r2SCAN run on CsCl-type MnRh finished: formation energy = -0.42 eV/atom
r2SCAN run on Sr2IrIn8(101) slab in P4/mmm, tetragonal, In termination above In and Sr finished: WF = 3.54 eV
HSE06 run on Mg2(BO3)F in Pnma, (111) surface, ending in half a plane of Mg2B2O6 over F, from the bulk band edges finished: surface electron affinity = 1.16 eV
HSE06+SOC run on Al0.25Ga0.75Sb/Al0.375Ga0.625Sb on GaSb(001) finished: band offset CBM(second layer) − CBM(first layer) = 0.125 eV, band offset VBM(first layer) − VBM(second layer) = 0.053 eV, calculated energy gap of the first layer = 0.880 eV, calculated energy gap of the second layer = 1.058 eV
r2SCAN with HSE06 band edges run on Sr5Ge2N6 in C2/c, monoclinic, N_i, in equilibrium with the phases into which the crystal would decompose (remark: further charges may be stable) finished: formation energy at the VBM for charge state +1 = 0.83 eV, formation energy at the VBM for charge state 0 = 2.05 eV, formation energy at the VBM for charge state -1 = 3.83 eV, formation energy at the VBM for charge state -2 = 6.84 eV
r2SCAN run on InCuSe2 in R-3m, rhombohedral, on the lattice of YCuSe2 finished: lowest zone-centre optic mode frequency (negative when imaginary) = 65.26 cm⁻¹
r2SCAN, from the Fermi surface run on ScSn in Cmcm finished: directionally averaged Drude plasma energy = 3.69 eV
r2SCAN run on Ta2NiRuSn2 in I-42d, tetragonal finished: phonon free energy F_ph(50 K) = 31 meV atom⁻¹, phonon free energy F_ph(100 K) = 28 meV atom⁻¹, phonon free energy F_ph(200 K) = 10 meV atom⁻¹, phonon free energy F_ph(298 K) = -19 meV atom⁻¹, phonon free energy F_ph(600 K) = -150 meV atom⁻¹, phonon free energy F_ph(1000 K) = -383 meV atom⁻¹
r2SCAN run on Tb2Ni2In in P4/mbm finished: Im ε_inter at ħω = 3 eV = 11, Im ε_inter at ħω = 5 eV = 6.7
r2SCAN+rVV10 run on Rb2LiLuBr6 in Fm-3m, cubic finished: m_e* (DOS) = 3.3 m0, N_c at 300 K = 1.5e+20 cm⁻³, energy of the next conduction band above the lowest one = 0.00 eV, m_h = 1.5 m0, m_h* (DOS) = 6.2 m0, N_v at 300 K = 3.8e+20 cm⁻³
r2SCAN run on Sr2MgMoO6 in C2/m, monoclinic finished: ΔE_hull = 0.0 meV atom⁻¹, crystal binding energy relative to isolated atoms = 5.70 eV/atom, theoretical density = 5.28 g/cc
r2SCAN+rVV10 run on Hg2CrTa2Se6 in C2/m, monoclinic finished: orbital-resolved DOS at E_F for Hg 5d (eV⁻¹ per Hg atom) = 0.001, orbital-resolved DOS at E_F for Cr 3d (eV⁻¹ per Cr atom) = 0.19, orbital-resolved DOS at E_F for Ta 5d (eV⁻¹ per Ta atom) = 0.76, orbital-resolved DOS at E_F for Se 4p (eV⁻¹ per Se atom) = 0.089
HSE06 run on Mn2CoO6 in C2/m, monoclinic (remark: not the ground state) finished: calculated electronic band gap = 2.54 eV
r2SCAN run on La2VPt3Ge4 in P-4m2, tetragonal finished: magnetic moment = 0.00 μ_B/atom
TM run on VTi5C6 in C2/m, monoclinic, -0.75% biaxial strain in the (100) plane finished: calculated electronic band gap = 0.00 eV
r2SCAN run on AlVO4 in P-1, triclinic, at 300 K finished: κ_lat = 8.1 W/mK, isotopically pure κ_ph = 8.1 W/mK, lattice thermal conductivity at a grain size of 100 nm = 4.8 W/mK, phonon thermal diffusivity = 3.4 mm²/s, constant-volume volumetric heat capacity ρc_v = 2.39 MJ/(m³ K), heat-capacity-weighted anharmonic linewidth (% of frequency) = 1.3
r2SCAN+rVV10 with HSE06 band edges run on Ca2AuSb in Fm-3m, N on Sb's site finished: acceptor level (0/-1) above E_v = 0.18 eV, acceptor level (0/-1) below E_c = 0.18 eV
HSE06 run on monoclinic Ga2O3, Ga_i–C_O finished: binding energy ((C_O–Ga_i)^{+3} formed from C_O^{0} + Ga_i^{+3}, positive = bound) = 0.33 eV, binding energy ((C_O–Ga_i)^{+1} formed from C_O^{0} + Ga_i^{+1}, positive = bound) = 3.56 eV
r2SCAN run on ScZrFeCu in F-43m finished: small-sphere absorption in water over the 400–700 nm range = 19 μm²/μm³, small-sphere absorption in water over the 700–1350 nm range = 6.4 μm²/μm³
r2SCAN run on GaGe3N5 in Pm, monoclinic finished: formation energy = -0.23 eV/atom
r2SCAN's bands fitted to HSE06's (with spin-orbit coupling) run on HgIn2Se4 in P-42m, tetragonal, temperature: 600, bands: hse06, carriers: holes, doping: 19 finished: E_g used (HSE06+SOC) = 1.39 eV
r2SCAN run on Ca2PdAg6 in C2/m, monoclinic finished: 4d orbital population per Pd atom (occupied states) = 9.7, barycentre of the filled part of the Pd 4d band referenced to the Fermi energy = -2.81 eV, 4d orbital population per Ag atom (occupied states) = 9.9, barycentre of the filled part of the Ag 4d band referenced to the Fermi energy = -4.87 eV
PET-OMAD-S (machine-learned potential) run on γ-TiCu, +1.2% biaxial strain in the (100) plane finished: lowest zone-centre optic mode frequency (negative when imaginary) = 173.8 cm⁻¹
r2SCAN+rVV10 run on Ra2PaAs3 in C2/m, monoclinic finished: 6d orbital population per Pa atom (occupied states) = 2.9, 5f orbital population per Pa atom (occupied states) = 1.6, centroid of the occupied Pa 5f PDOS (E_VBM = 0) = -0.67 eV, 4s orbital population per As atom (occupied states) = 1.6, centroid of the occupied As 4s PDOS (E_VBM = 0) = -9.20 eV, 4p orbital population per As atom (occupied states) = 4.2